Calculated properties

At the DFT (r2SCAN) level, U₂RuGa₈ [P4/mmm] shows an interband ε2 at 0.5 eV of 47, an interband ε2 at 0.75 eV of 36, an interband ε2 at 1 eV of 43, an interband ε2 at 1.25 eV of 33, an interband ε2 at 1.5 eV of 28 and an interband ε2 at 2 eV of 23.
According to HSE06+SOC, the interface of In₀.₂₅Al₀.₅Ga₀.₂₅N with Ga₀.₉₃₇₅In₀.₀₆₂₅N (substrate: GaN(0001)) has a calculated band gap of Ga0.9375In0.0625N of 2.962 eV.
At the r2SCAN+rVV10 level, C₁₂H₈O₁₀P₂W₂ [P1̄] shows an energy separation between the two highest valence bands of 0.08 eV.
At the BEEF-vdW level, W(Mo) (next to 8 Ta) in Ta₅Mo₄ [P3̄m1] (1 out of 16) shows a N(E) within ~0.4 eV of EF of 0.824 states/eV per atom.
At the MS0 level, BaAg₂Sb₂(110) surface [P4/nmm] (4.8 Å thin film) shows a N(E) within ~0.2 eV of EF of 0.420 states/eV per atom.
According to DFT (r2SCAN), HfZr₂Ni₂AuZn₃ [Amm2] has an intraband plasma frequency of 3.49 eV, a root mean square (RMS) electron velocity on the Fermi surface of 3.69 ×10⁵ m/s, a ρ·λ of 15.8 ×10⁻¹⁶ Ω m², a minimum plasma frequency of 2.32 eV, a maximum Drude plasma frequency of 4.99 eV and a figure of merit ρλ along the optimal transport axis of 8.41 ×10⁻¹⁶ Ω m².
According to MACE-MPA-0 (machine-learned potential), SrGaN [P4/nmm] has a mean atomic volume of 19 Å³/atom.
According to HSE06+D3, γ-InSe [R3m] (+2.4% equibiaxial strain in (101̄0)) has an a-axis lattice constant of 4.026 Å, a c-axis length of 26.31 Å, a density of 5.145 g/cm3, a mean nearest-neighbour (NN) spacing of 2.639 Å, a shortest Se–X distance (X in the first shell) of 2.639 Å and a maximum distance from Se to its first-shell neighbors of 2.655 Å. Measurements on unstrained InSe (rhombohedral, R3m) find a density of 5.53 g/cm³. Measurements on unstrained InSe (γ-3R, R3m) find a = 4, c = 24.946 Å (single crystal).
According to r2SCAN shifted to the HSE06 gap, K₂Sb₄O₁₁ [C2/m] has a refractive index at 589 nm at 20° to the c axis of 1.76, a n (E ∥ b, λ = 589 nm) of 1.76 and a RI at 589 nm (vibration direction 25° from a) of 1.79.
According to r2SCAN+SOC, CuIrS₂ [R3̄m] has a mean atomic volume of 18 Å³/atom.
At the DFT (r2SCAN) level, CuCrS₂ [R3m] shows a calculated band gap of the nonpolar reference structure of 1.23 eV.
According to DFT (r2SCAN), Y₃Ag₂ [I4/mmm] has a N(EF) of 0.59 per eV per atom.
At the r2SCAN+rVV10 level, the (110) surface of MgPdIn [F-43m] shows a surface energy σ of 1.1 J/m2.
At the DFT (r2SCAN) level, La2Pt2Au3 [C2/m] shows a PDOS(EF) of lanthanum 5d orbitals per eV per atom of La of 0.51, a PDOS(EF) of lanthanum 4f orbitals per eV per atom of La of 0.064, a PDOS(EF) of platinum 5d orbitals per eV per atom of Pt of 0.19 and a PDOS(EF) of gold 5d orbitals per eV per atom of Au of 0.054.
According to DFT (LDA), AlCu7 [P2/m] has a N(E) within ~0.2 eV of EF of 0.285 states/eV per atom.
At the r2SCAN+rVV10 level, P63mc ZnO(10-10) on F-43m BeS(110) shows a work of separation W_sep of 0.970 J/m2, a minimum distance across the interface d_min of 1.53 Å and an interfacial dipole energy of -0.515 eV.
At the r2SCAN+rVV10 level, C22H20F12HgN4P2 [P-1] shows an average net Bader charge per N atom of -1.30 e, an average net Bader charge per H atom of 0.10 e, an average net Bader charge per Hg atom of 0.76 e, an average net Bader charge per C atom of 0.20 e, an average net Bader charge per P atom of 4.00 e and an average net Bader charge per F atom of -0.83 e.
According to DFT-PBEsol, wurtz-stannite Ag₂CdSiS₄ (shear strain of +2.4% between the [010] and [100] directions) has a lowest zone-centre optic mode frequency (negative when imaginary) of 33.18 cm-1.
According to DFT (r2SCAN), Ta₄RuC₄ [I4/m] has a mean atomic volume of 12 Å³/atom.
According to r2SCAN+U, CoSn(BO₃)₂ [R3̄] has a valence band effective density of states Nv at 300 K of 8.2e+20 cm⁻³, a VB1–VB2 splitting in the spin channel of the VBM of 0.07 eV and a depth of the opposite-spin valence-band top below the VBM of 0.13 eV.
According to r2SCAN+D3(BJ), Sn3SiO8 [Cmmm] has a mean atomic volume of 11 Å³/atom.
At the r2SCAN+rVV10 level, Pb2PoTe [R-3m] shows a mean atomic volume of 35 Å³/atom.
According to r2SCAN+SOC, Ba₂Rh₂Zn [R3̄m] (remark: doubtful) has a N(E) within ~0.2 eV of EF of 0.601 states/eV per atom.
According to r2SCAN+U, langasite Ba₃Fe₃TaSi₂O₁₄ has a mean on-site interatomic force constant (IFC) for Ba of 100 N/m, a mean on-site interatomic force constant (IFC) for Fe of 328 N/m, a mean on-site interatomic force constant (IFC) for Ta of 443 N/m, a mean on-site interatomic force constant (IFC) for Si of 712 N/m and a mean on-site interatomic force constant (IFC) for O of 245 N/m.